amorphous S-Ge-Si (21 at.% Ge and 9 at.% Si, balance S); HSE06 hybrid DFT (remark: a learned potential made the glass); calculated gap without tail states: 3.322 eV